Calculated properties

formula	space group	functional	result
Sc₃RuAg₂	P4/mmm	GGA-PBEsol	unit cell volume 108.9 Å³; number of atoms in the cell 6
Ba2AlSn2F11	P32	r²SCAN	conventional cell volume (Z = 3) 811.2 Å³
TiZnAl	P-6m2	GGA-PBEsol	conventional cell volume (3 atoms) 45.36 Å³
Li₂TiSiO₅	P4/nmm	HSE	volume of the unit cell (18 atoms) 181.8 Å³
ericlaxmanite (Cu₄O(AsO₄)₂)	-	r²SCAN	volume of the conventional unit cell (Z = 2) 363.0 Å³; volume per atom 12.10 Å³
BaAg₂F₁₂	P4̄m2	r²SCAN+D3(BJ)	unit cell volume 242.9 Å³; number of formula units Z 1; volume per atom 16.19 Å³
Hf₂Mo₃Pt	R3̄m	HSEsol	cell volume (hexagonal axes) 308.5 Å³; number of formula units Z 3
Ca7As3O2	I4/mmm	MACE-MPA-0 (machine-learned potential)	conventional cell volume 536.2 Å³; number of formula units Z 2
Mn3Pt	Pm-3m	GGA-PBEsol	unit cell volume 46.37 Å³; number of formula units Z 1
AgCu₃	R3̄m	EAM (force field)	volume of the unit cell (hexagonal axes, 24 atoms) 320.5 Å³
HeCoF3	I41/a	r²SCAN+U	unit cell volume (40 atoms) 540.4 Å³
In₂ZrCl₆	R3̄	r²SCAN+rVV10	unit-cell volume (hexagonal axes) 735.0 Å³; number of formula units Z 3
Au₂CuPd₂Sn	R3m	GGA-PBEsol	unit cell volume (hexagonal axes, 18 atoms) 305.0 Å³
LuScTi₄Co₆	I4/mmm	r²SCAN	unit cell volume 344.7 Å³; number of atoms in the cell 24; volume per atom 14.36 Å³
CaAu4Sb2	R-3m	optB88-vdW	unit cell volume (hexagonal axes) 490.0 Å³; number of atoms in the cell 21; volume per atom 23.33 Å³
TlAcTe₂	I4₁/amd	r²SCAN+rVV10	conventional cell volume 621.0 Å³; number of atoms in the cell 16; volume per atom 38.81 Å³